{"formula": "C5H10N7NaO2", "sg": "P-1", "xc": "HSE", "calculated band gap [eV]": 6.36}
{"formula": "orthorhombic C7H5IO", "sg": "P212121", "xc": "r²SCAN+rVV10", "field gradient Vzz (O) [×10²¹ V/m²]": -17.6, "field gradient's asymmetry (O)": 0.31, "quadrupole coupling size (O) [MHz]": 10.9, "highest NQR line (O) [MHz]": 3.20, "field gradient Vzz (I) [×10²¹ V/m²]": 111, "field gradient's asymmetry (I)": 0.14}
{"formula": "CuAlSSe", "sg": "I212121", "case": "Ga substituting for Al, 1 in 8", "xc": "r²SCAN", "substitution energy [eV]": 0.89}
{"formula": "Ti3Rh5/6H-SiC(0001) contact", "xc": "r²SCAN with HSE06 band edges", "remark": "this method failed its lab check", "electron barrier [eV]": 1.06, "hole barrier [eV]": 1.85}
{"formula": "orthorhombic Gd2Si2O7", "sg": "Pnma", "xc": "r²SCAN", "shear modulus [GPa]": 61.2, "Young's modulus [GPa]": 156, "Poisson ratio": 0.28, "density [g/cm³]": 5.51, "hydrostatic bulk modulus [GPa]": 115, "universal anisotropy index": 0.62, "experiment": "Gd2Si2O7 (Pna21): density = 5.46 g/cm³ (X-ray density)"}
{"formula": "crystalline Pt3Ta on top of ZrO2, with 7 interfacial O atoms per nm²", "xc": "r²SCAN with HSE06 band edges", "remark": "a learned potential made the glass; doubtful", "hole barrier [eV]": 2.421}
{"formula": "C5H5ClIN", "sg": "P21/m", "xc": "GW (G₀W₀@r²SCAN)", "calculated smallest direct gap [eV]": 4.702}
{"formula": "Mn4Ni8Ga3Ge", "sg": "R-3m", "xc": "r²SCAN + SOC", "spin magnetisation [T]": 1.14}
{"formula": "TlSbH2F8", "sg": "C2/m", "xc": "r²SCAN+rVV10", "distance to the next valence band [eV]": 1.37}
{"formula": "trigonal CuIrTeO6", "sg": "P-31c", "xc": "r²SCAN", "Curie temperature [K]": 346, "mean field temperature [K]": 472, "Curie Weiss temperature [K]": 471, "magnon bandwidth [meV]": 336}
{"formula": "rhombohedral Fe5AlMo2O12", "sg": "R3", "xc": "r²SCAN+U", "largest atomic moment [μB]": 3.96, "magnetisation [T]": 0.50, "lead of parallel spins over the best other order [meV per magnetic atom]": -165}
{"formula": "melt-quenched amorphous SiO2–GeO2–CaO (82 mol% SiO2, 10 mol% GeO2, 8 mol% CaO)", "xc": "r²SCAN+rVV10", "remark": "a learned potential made the glass; the cells have voids", "harmonic heat capacity (100 K) [J/(g K)]": 0.259, "harmonic heat capacity (150 K) [J/(g K)]": 0.400, "harmonic heat capacity (200 K) [J/(g K)]": 0.517, "harmonic heat capacity (250 K) [J/(g K)]": 0.614, "harmonic heat capacity (300 K) [J/(g K)]": 0.695, "harmonic heat capacity (400 K) [J/(g K)]": 0.818}